First-principles data

NbHS$_{2}$ [R3m, No. 160] by r²SCAN+rVV10 => E$_{hull}$ 0.0 meV per atom, atomisation energy per atom 4.81 eV/atom, ρ$_{calc}$ 4.33 g cm⁻³
HfSiO$_{4}$ [I4$_{1}$/amd, No. 141], Al$_{\mathrm{i}}$ defect, at the allowed chemical potentials that minimize its formation energy by r²SCAN with HSE06 band edges => defect formation energy of the +3 charge state for E$_{F}$ at the valence band edge -8.23 eV, defect formation energy of the +2 charge state for E$_{F}$ at the valence band edge -2.63 eV, defect formation energy of the 0 charge state for E$_{F}$ at the valence band edge 7.66 eV
ZnIn5Ga4 [C2/m] by r2SCAN meta-GGA => imaginary part of the dielectric constant due to interband transitions at 0.5 eV 275, imaginary part of the dielectric constant due to interband transitions at 0.75 eV 171, imaginary part of the dielectric constant due to interband transitions at 1 eV 95, imaginary part of the dielectric constant due to interband transitions at 1.25 eV 58, imaginary part of the dielectric constant due to interband transitions at 1.5 eV 38, imaginary part of the dielectric constant due to interband transitions at 2 eV 17
ScPd7Sb2 [I4/mmm] by r2SCAN meta-GGA => N_3d(E$_{F}$) of Sc in states/(eV·Sc atom) 0.33, N_4d(E$_{F}$) of Pd in states/(eV·Pd atom) 0.13, N_5s(E$_{F}$) of Sb in states/(eV·Sb atom) 0.033, N_5p(E$_{F}$) of Sb in states/(eV·Sb atom) 0.44
LaNiSb [F-43m], (111) surface, ending in Sb over Ni, from the bulk band edges by r2SCAN meta-GGA => surface IP 5.34 eV
cubic BaSnO$_{3}$, K$_{\mathrm{Ba}}$ defect by r²SCAN with HSE06 band edges (remark: further charges may be stable) => ε(0/-) − E$_{v}$ 0.52 eV, E$_{c}$ − ε(0/-) 2.00 eV
ScPd6As [P4/mmm] by r2SCAN meta-GGA => average Bader volume of Sc 9.8 Å3, average Bader volume of Pd 16.3 Å3, average Bader volume of As 15.4 Å3
GdOsB4 [Pbam] by r2SCAN meta-GGA => net magnetization 0.00 μB per atom
Tl3BiBr6 [P21/c] by r²SCAN+rVV10 => E$_{hull}$ 24 meV per atom, atomisation energy per atom 2.76 eV/atom, ρ$_{calc}$ 6.20 g cm⁻³, formation energy per atom including spin-orbit coupling -0.817 eV/atom
MgCd$_{2}$Se$_{3}$ [P1, No. 1], Bi$_{\mathrm{Se}}$ defect (site 1 of 6), site fraction 1/12 by r2SCAN meta-GGA => unit cell dimension a 4.328 Å, cell parameter along the b axis 7.423 Å, length of lattice vector c 11.54 Å, mean dopant-site bond length (CN = 4) 2.833 Å, relative variation of the volume per atom 2.535 %
KSrBiCl$_{6}$ [P$\bar{3}$1c, No. 163] by r²SCAN shifted to the HSE06 gap with spin–orbit coupling => threshold energy for direct absorption of 1 per micrometer 4.09 eV, calculated offset of the absorption onset above the band gap 0.00 eV, threshold energy for direct absorption of 10 per micrometer 4.09 eV, 589 nm absorption coefficient due to k-conserving transitions 0.00 per μm, maximum theoretical PV efficiency for a 0.5-micrometer-thick absorber (direct absorption only) 0.0 %
Na2NiIrO4 [P2/m] by HSE06 hybrid DFT => calculated band gap E$_{g}$ 1.49 eV
K-phase YSiO$_{2}$N [C2/c, No. 15], V$_{\mathrm{Si}}$ defect, frac. coords [0.22, 0.46, 0.12], Wyckoff symbol 8f by HSE06 hybrid DFT (remark: By its imaginary polar vibration the perfect crystal would distort at 0 K, and these numbers are for the undistorted form) => ε(2+/+) − E$_{v}$ 2.11 eV, E$_{c}$ − ε(2+/+) 3.66 eV, ε(-/2-) − E$_{v}$ 2.87 eV, E$_{c}$ − ε(-/2-) 2.90 eV, ε(2-/4-) − E$_{v}$ 3.31 eV, E$_{c}$ − ε(2-/4-) 2.46 eV
Co$_{3}$NiIn$_{12}$ [Amm2, No. 38], 3 GPa by r2SCAN meta-GGA => unit cell dimension a 7.009 Å, cell parameter along the b axis 9.552 Å, length of lattice vector c 9.530 Å, ρ$_{calc}$ 8.397 g cm⁻³, mean nearest-neighbour distance 2.574 Å, minimum distance from Co to its nearest neighbors 2.559 Å
Cu2SiO3 [Cmc21] by r2SCAN meta-GGA => electric field gradient V$_{zz}$ at Cu -6.86 ×10²¹ V/m², EFG asymmetry parameter η at the Cu site 0.42, magnitude of C$_{Q}$(Cu) 36.5 MHz, highest NQR transition frequency for Cu 18.8 MHz, electric field gradient V$_{zz}$ at Si -1.51 ×10²¹ V/m², EFG asymmetry parameter η at the Si site 0.65
ScNb$_{2}$Al$_{4}$ [I4/mmm, No. 139] by r2SCAN meta-GGA => atomic volume 17.8 Å^3/atom